Pd$_{5}$Cu$_{2}$Au$_{5}$ in C2/m was studied in r2SCAN, where its Pd 4d contribution to N(E$_{F}$) in states per eV per Pd atom equals 0.53, its Cu 3d contribution to N(E$_{F}$) in states per eV per Cu atom equals 0.12 and its Au 5d contribution to N(E$_{F}$) in states per eV per Au atom equals 0.12.

Be2ZnHg5S8 in C2 was studied in GLLB-SC, where its theoretical band gap equals 1.65 eV.

Within HISS, AlB2-type lutetium diboride in P6/mmm is found to have a theoretical band gap of 0.00 eV.

Mn$_{3}$CoSi in P2$_{1}$3 was studied in r2SCAN (remark: metallic, and in good metals electrons carry most of the heat), where its Pugh ratio (K/G) equals 1.50, its longitudinal elastic wave velocity (v$_{l}$) equals 6.05 km/s, its transverse elastic wave velocity v$_{t}$ equals 3.59 km/s, its average speed of sound equals 3.98 km/s, its θ$_{Debye}$ equals 512 K and its κ$_{L}$,min equals 1.4 W/(m·K).

Within PBEsol+D3(BJ), NaIn$_{3}$P$_{2}$Se$_{2}$ in P$\bar{4}$m2 is found to have a lowest zone-center optical phonon frequency (negative if imaginary) of 28.51 cm-1.

Within r2SCAN+rVV10, Na5WSbSe8 in Pnc2 is found to have a K$_{0}$ of 20 GPa.

As4S5 in P21/m (at 4 GPa) was studied in rVV10, where its lowest zone-center optical phonon frequency (negative if imaginary) equals 32.23 cm-1.

Sr2PtAu3Ga4 in P-4m2 was studied in r2SCAN, where its Re(ε) at 633 nm equals -14 and its ε$_{2}$ at 633 nm equals 17.

Within rev-vdW-DF2, beryllium dichloride in Ibam (on the lattice of BeBr2) is found to have a theoretical direct gap E$_{g}$,dir of 6.213 eV.

Within r2SCAN, Fe$_{8}$Si$_{2}$B$_{3}$ in Pmmn is found to have a Fe 3d contribution to N(E$_{F}$) in states per eV per Fe atom of 0.60, a Si 3p contribution to N(E$_{F}$) in states per eV per Si atom of 0.18 and a B 2p contribution to N(E$_{F}$) in states per eV per B atom of 0.13.

Ni$_{3}$Sb in Pm$\bar{3}$m was studied in rVV10 (remark: without LO-TO splitting), where its highest phonon wavenumber at q = 0 (without LO–TO splitting) equals 234 cm-1.

NaBa2CeF8 in #119 was studied in r2SCAN+U, where its average Bader volume per Na atom equals 9.6 Å3, its average Bader volume per Ba atom equals 23.6 Å3, its average Bader volume per Ce atom equals 17.6 Å3 and its average Bader volume per F atom equals 16.3 Å3.